Calculated properties

With BEEF-vdW, we obtain for TiVTa<sub>2</sub>O<sub>8</sub> (Imm2, orthorhombic) (remark: another spin order may be lower) a total spin moment of 3.0 μB/formula unit. Calculations on Ga<sub>3</sub>Si<sub>5</sub>P<sub>2</sub> (I-4m2, tetragonal) with DFT (r2SCAN) yield a total spin moment of 0.00 μB/formula unit. Calculations on CsInAs (P4/nmm, tetragonal) with r²SCAN+rVV10 yield a total spin moment of 0.00 μB/formula unit. With r²SCAN+rVV10, we obtain for TaCo<sub>6</sub>Ti<sub>5</sub> (Cmmm, orthorhombic) a total spin moment of 6.39 μB/formula unit. Calculations on PbHf<sub>24</sub>Si<sub>7</sub>O<sub>64</sub> (P-42m, tetragonal) with DFT (r2SCAN) yield a total spin moment of 0.00 μB/formula unit. With DFT (r2SCAN), we obtain for MnGaAl3 (R-3m) a total spin moment of 0.00 μB/formula unit. With HSEsol, we obtain for BiCu<sub>12</sub>Cd<sub>5</sub>InGe<sub>5</sub>Te<sub>24</sub> (C2, monoclinic) a total spin moment of 0.00 μB/formula unit. Calculations on Ag<sub>4</sub>TeSe<sub>5</sub> (P-1, triclinic) with r²SCAN+rVV10 yield a total spin moment of 0.00 μB/formula unit. With hybrid DFT (HSE06), we obtain for BaSrMnO<sub>4</sub> (I4mm, tetragonal) a total spin moment of 0.00 μB/formula unit. With DFT (LDA), we obtain for C<sub>30</sub>H<sub>16</sub>N<sub>9</sub> (P-1, triclinic) a total spin moment of 0.01 μB/formula unit. Calculations on Ag<sub>2</sub>AlBO<sub>4</sub> (I-4, tetragonal) with HSEsol yield a total spin moment of 0.00 μB/formula unit. Calculations on Fe<sub>3</sub>Co<sub>2</sub>Pd (P4/mmm, tetragonal) with DFT (r2SCAN) (remark: another spin order may be lower) yield a total spin moment of 13.10 μB/formula unit.